r2SCAN+U predicts that MnTiWO6 (space group No. 163) has a Mn 3d orbital occupancy per atom of 5.1, an occupied Mn 3d band centre relative to the VBM of -2.08 eV, a Ti 3d orbital occupancy per atom of 1.9, an occupied Ti 3d band centre relative to the VBM of -4.09 eV, a W 5d orbital occupancy per atom of 2.9 and an occupied W 5d band centre relative to the VBM of -5.22 eV.